Compound, Space group, Case, observed, Theory, Remark, Result
NiRu3As6P2, P2/m, -, -, r2SCAN, -, ΔE_hull 38 meV/atom; cohesion energy 4.39 eV per atom; Fermi-level density of states 0.39 per eV per atom; unrenormalised electronic heat capacity coefficient 10.9 mJ/(mol K²); density 7.51 g/cm3
(101) tetragonal NdCoAsO surface, P4/nmm, film 3.5 angstroms in thickness, -, PBEsol+DMFT, -, γ 5.072 mJ/(mol K²)
tetragonal ZrCuSiP, P4/nmm, -, -, r2SCAN, -, heat capacity per unit mass at 300 K 0.427 kJ/(kg K); molar electronic heat capacity C_e 0.4 J/(mol K)
orthorhombic TiPt4Al, Cmmm, "(001) in-plane biaxial strain of +3%, no out-of-plane cell relaxation", -, PBEsol+DMFT, -, γ 6.822 mJ/(mol K²)
Mn2ZrS4, P4122, -, -, r2SCAN, -, vib. entropy (50 K) 21.0 J/(mol K); vib. entropy (100 K) 67.9 J/(mol K); vib. entropy (200 K) 153.3 J/(mol K); vib. entropy (298 K) 214.9 J/(mol K); vib. entropy (600 K) 331.1 J/(mol K); vib. entropy (1000 K) 419.3 J/(mol K)
Mg2Hf4CN, P-3m1, -, -, r2SCAN, -, ΔE_hull 75 meV/atom; cohesion energy 5.89 eV per atom; Fermi-level density of states 0.45 per eV per atom; unrenormalised electronic heat capacity coefficient 8.48 mJ/(mol K²); density 9.23 g/cm3; ΔH_f (incl. SOC) -0.737 eV per atom
orthorhombic Ti3Zn2Al2, Immm, -, -, r2SCAN, -, ΔE_hull 46 meV/atom; cohesion energy 3.79 eV per atom; Fermi-level density of states 0.52 per eV per atom; unrenormalised electronic heat capacity coefficient 8.47 mJ/(mol K²); density 4.93 g/cm3
tetragonal La5Ni2Cu, I4/mcm, -, -, r2SCAN, -, ΔE_hull 55 meV/atom; cohesion energy 4.25 eV per atom; Fermi-level density of states 0.87 per eV per atom; unrenormalised electronic heat capacity coefficient 16.40 mJ/(mol K²); density 6.90 g/cm3
tetragonal LaTcRhSi2, I-4m2, -, -, r2SCAN, -, ΔE_hull 0.0 meV/atom; cohesion energy 5.94 eV per atom; Fermi-level density of states 0.46 per eV per atom; unrenormalised electronic heat capacity coefficient 5.45 mJ/(mol K²); density 7.28 g/cm3
orthorhombic Nd2S3, -, -, "standard entropy = 185.4 J/(mol K) (orthorhombic, 298 K)", r2SCAN, -, vib. entropy (50 K) 15.5 J/(mol K); vib. entropy (100 K) 52.0 J/(mol K); vib. entropy (200 K) 116.0 J/(mol K); vib. entropy (298 K) 160.5 J/(mol K); vib. entropy (600 K) 244.5 J/(mol K); vib. entropy (1000 K) 307.5 J/(mol K)
Mg2PtAg, P4/mmm, -, -, PET-OMAD-S (machine-learned potential), -, lowest optical-branch frequency at the BZ center (negative for an imaginary mode) 81.54 cm^-1; average linear thermal expansion coefficient at 300 K 17.72 ×10⁻⁶ K⁻¹; Grüneisen constant γ at 300 K 1.960; constant-pressure heat capacity (Cp) at 300 K 96.08 J/(mol K); third-law entropy at 298.15 K 139.88 J/(mol K)
monoclinic Ba2Ta4Se3S5, Pm, -, -, "r²SCAN+rVV10, quasi-harmonic to first order, at constant pressure, with the electrons' part, if any", -, "C_P (r²SCAN, T = 300 K) 319 J/(mol K)"
monoclinic Sr2AgSi2, C2/m, -, -, r2SCAN, -, ΔE_hull 37 meV/atom; cohesion energy 3.61 eV per atom; Fermi-level density of states 0.47 per eV per atom; unrenormalised electronic heat capacity coefficient 5.50 mJ/(mol K²); density 4.32 g/cm3
FeCu2Zn8, C2/m, -, -, r2SCAN, -, ΔE_hull 38 meV/atom; cohesion energy 2.24 eV per atom; Fermi-level density of states 0.25 per eV per atom; unrenormalised electronic heat capacity coefficient 6.4 mJ/(mol K²); density 8.15 g/cm3
RhNi4, I4/m, -, -, PBEsol+DMFT, -, γ 54.65 mJ/(mol K²)
Ti2IrPd, P4/mmm, -, -, r2SCAN, -, ΔE_hull 56 meV/atom; cohesion energy 5.87 eV per atom; Fermi-level density of states 0.86 per eV per atom; unrenormalised electronic heat capacity coefficient 8.08 mJ/(mol K²); density 10.85 g/cm3; ΔH_f (incl. SOC) -0.715 eV per atom
epsilon-NiIn, -, -, -, r2SCAN, -, vib. entropy (50 K) 7.4 J/(mol K); vib. entropy (100 K) 24.4 J/(mol K); vib. entropy (200 K) 52.0 J/(mol K); vib. entropy (298 K) 70.4 J/(mol K); vib. entropy (600 K) 104.4 J/(mol K); vib. entropy (1000 K) 129.6 J/(mol K)
amorphous 79Y2O3-16Al2O3-5La2O3 (mol%), -, -, -, r²SCAN+rVV10, a learned potential made the glass, vibrational entropy S_vib at 300 K 2.49 k_B per atom; phonon zero-point energy 63.0 meV/atom
Y3Mg3RhGa2, P-62m, -, -, r2SCAN, -, ΔE_hull 26 meV/atom; cohesion energy 3.76 eV per atom; Fermi-level density of states 0.72 per eV per atom; unrenormalised electronic heat capacity coefficient 15.21 mJ/(mol K²); density 4.88 g/cm3
monoclinic Tl2F5, C2/c, -, -, r2SCAN, -, ΔE_hull 69 meV/atom; cohesion energy 3.18 eV per atom; Fermi-level density of states 0.17 per eV per atom; unrenormalised electronic heat capacity coefficient 2.73 mJ/(mol K²); density 8.60 g/cm3; ΔH_f (incl. SOC) -1.912 eV per atom
Ba4YCu3O9, Pm-3n, -, -, r2SCAN, -, ΔE_hull 0.0 meV/atom; cohesion energy 5.18 eV per atom; Fermi-level density of states 0.09 per eV per atom; unrenormalised electronic heat capacity coefficient 3.7 mJ/(mol K²); density 6.15 g/cm3
amorphous Si0.73Al0.27O1.333N0.354, -, -, -, r²SCAN+rVV10, a learned potential made the glass, vibrational entropy S_vib at 300 K 1.55 k_B per atom; phonon zero-point energy 103 meV/atom
Au4Al with 8/16 of the Au sublattice occupied by Pd and 1/4 of the Al sublattice by Pb, -, -, -, r2SCAN, it fails the test of stability, relative formation volume ΔV_f/V_elements -3.12 %; enthalpy of formation from the elements -0.3411 eV/atom; energy above competing phases 0.0827 eV/atom
BaMg9Ga3, C2/m, -, -, r2SCAN, -, ΔE_hull 44 meV/atom; cohesion energy 2.15 eV per atom; Fermi-level density of states 0.35 per eV per atom; unrenormalised electronic heat capacity coefficient 10.7 mJ/(mol K²); density 3.20 g/cm3